r²SCAN run on Cu1 La1 Pd1 Sb2 (#129), Sb-121 Mossbauer data finished: average Mössbauer isomer shift (IS) referenced to InSb = 0.49 mm/s
r²SCAN run on Sb2 V1 (#12), Sb-121 Mossbauer data finished: average Mössbauer isomer shift (IS) referenced to InSb = -0.37 mm/s